DFT results

ZrNbPt4 (space group C2/m) by r2SCAN -> Zr 4d orbital occupancy per atom 2.9, centroid of the occupied Zr 4d PDOS (EF = 0) -2.95 eV, Nb 4d orbital occupancy per atom 4.0, centroid of the occupied Nb 4d PDOS (EF = 0) -3.20 eV, Pt 5d orbital occupancy per atom 8.9, centroid of the occupied Pt 5d PDOS (EF = 0) -3.29 eV
lanthanum platinum antimonide (La2Pt2Sb) (space group P4/mbm) by r2SCAN -> Sb 5s orbital occupancy per atom 1.6, centroid of the occupied Sb 5s PDOS (EF = 0) -9.37 eV, Sb 5p orbital occupancy per atom 3.5, centroid of the occupied Sb 5p PDOS (EF = 0) -2.71 eV
YSc2GaC (space group P4/mmm) by r2SCAN -> Y 4d orbital occupancy per atom 2.0, Sc 3d orbital occupancy per atom 1.7, centroid of the occupied Sc 3d PDOS (EF = 0) -1.77 eV, Ga 4s orbital occupancy per atom 1.3, centroid of the occupied Ga 4s PDOS (EF = 0) -5.85 eV, Ga 4p orbital occupancy per atom 2.8
magnesium rhodium gallium germanide (Mg2Rh4GaGe) (space group P4/mmm) by r2SCAN -> Ge 4s orbital occupancy per atom 1.4, centroid of the occupied Ge 4s PDOS (EF = 0) -9.88 eV, Ge 4p orbital occupancy per atom 2.9, centroid of the occupied Ge 4p PDOS (EF = 0) -4.54 eV
Cs3PrEr2Te6 (space group C2/m) by r2SCAN+rVV10 -> Cs 5p orbital occupancy per atom 6.0, DOS-weighted average of E − E_VBM over occupied Cs 5p states -8.71 eV, Pr 5d orbital occupancy per atom 1.8, Er 5d orbital occupancy per atom 1.8, Te 5s orbital occupancy per atom 1.7, DOS-weighted average of E − E_VBM over occupied Te 5s states -10.16 eV
Sr2Pt3ZnAs4 (space group P-4m2) by r2SCAN -> Pt 5d orbital occupancy per atom 9.0, centroid of the occupied Pt 5d PDOS (EF = 0) -3.69 eV, Zn 3d orbital occupancy per atom 10, centroid of the occupied Zn 3d PDOS (EF = 0) -7.93 eV, As 4s orbital occupancy per atom 1.8, centroid of the occupied As 4s PDOS (EF = 0) -11.57 eV
SrZnSbI (space group R-3m) by r2SCAN+rVV10 -> I 5p orbital occupancy per atom 5.7, DOS-weighted average of E − E_VBM over occupied I 5p states -2.94 eV
intermetallic Ba2CaPt4Ga3 (space group P-4m2) by r2SCAN -> Ba 5p orbital occupancy per atom 5.9, centroid of the occupied Ba 5p PDOS (EF = 0) -13.59 eV, Pt 5d orbital occupancy per atom 9.2, centroid of the occupied Pt 5d PDOS (EF = 0) -3.24 eV, Ga 4s orbital occupancy per atom 1.4, centroid of the occupied Ga 4s PDOS (EF = 0) -6.51 eV